Computed values

r²SCAN run on Pd₆Pt₂Bi (C2/m) finished: volume of the conventional unit cell = 287.1 Å³, number of formula units Z = 2
rev-vdW-DF2 run on As (Pm-3m) finished: volume of the conventional unit cell = 20.17 Å³, number of atoms in the cell = 1